Simulation summary

compound; symmetry; functional; remark; total spin moment per formula unit [μB]
orthorhombic TaZn₂P₃; Cmc2₁, No. 36; DFT-r2SCAN; -; 0.00
A15 Nb₃Os; Pm3̄n, No. 223; DFT-r2SCAN; -; 0.00
orthorhombic Sr₂NbO₃N; Cmcm, No. 63; r2SCAN+rVV10; -; 0.00
orthorhombic WCrNi₆; Pmm2, No. 25; vdW-DF2; -; 0.00
YbCuO2; P4/mmm; DFT-r2SCAN; the magnetic order is undecided; 0.47
orthorhombic MgNb₂O₄; Pnnm, No. 58; DFT-r2SCAN; -; 0.00
Sr2CoAl8; P4/mmm; DFT-r2SCAN; -; 0.00
cubic Th₃Ni₃Sn₄; I4̄3d, No. 220; DFT-r2SCAN; -; 0.00
tetragonal MnCrTa₂N₂; P4mm, No. 99; DFT-PBEsol; -; 0.00
rhombohedral NaPb₂BiO₆; R3, No. 146; DFT-r2SCAN; -; 0.00
cubic HfMo₂; Fd3̄m, No. 227; LAK; -; 0.00
rhombohedral CaLa₂Y₂; R3̄m, No. 166; DFT-r2SCAN; -; 0.00
tetragonal silver mercuric iodide; P4̄2m, No. 111; r2SCAN+rVV10; -; 0.00
anti-Ruddlesden–Popper Ba4As2O; I4/mmm; DFT-r2SCAN; -; 0.00
tetragonal MoMnNi₂; I4/mmm, No. 139; DFT-PBEsol; other calculations of this phase find no net moment; 1.95
triclinic SrInGaO₄; P1̄, No. 2; DFT-r2SCAN; -; 0.00
monoclinic K₂SbI₆; P2₁/c, No. 14; r2SCAN+rVV10; -; 0.00
hexagonal plutonium diboride; P6/mmm, No. 191; DFT-r2SCAN; -; 0.00
tetragonal Mg₂Mn₂SSeTe₂; P4mm, No. 99; DFT (LDA); not the ground state; 9.79
I-copper tungsten selenide; -; r2SCAN+rVV10; -; 0.00
orthorhombic Fe₂CoPd; Pmmm, No. 47; DFT-PBE; another spin order may be lower; 7.60
hexagonal Y₂Zn₆Ge₃; P6̄2m, No. 189; DFT-r2SCAN; -; 0.00
Ni8AgAu; P2/m; PBEsol+SOC; another spin order may be lower; 4.83
monoclinic MgSc₅N₆; C2/m, No. 12; DFT-r2SCAN; -; 0.00